- IrCo3Te8 (space group C2/m): PBEsol+DMFT electronic heat capacity coefficient γ 15.71 mJ/(mol K²)
- La2Co4Ge3As (space group Amm2): PBEsol+DMFT electronic heat capacity coefficient γ 66.84 mJ/(mol K²)